Q: What does an optimally tuned hybrid (PBE-based, with a spin-orbit correction) give for PtHfO4 (space group Cmmm)?
A: The computed direct–fundamental bandgap difference (optimally tuned hybrid functional) is 0.03 eV.

Task: estimate the an optimally tuned hybrid (PBE-based, with a spin-orbit correction) result for Ge(TeO3)2 (space group P2_1/c).
Answer: computed direct–fundamental bandgap difference (optimally tuned hybrid functional) 0.08 eV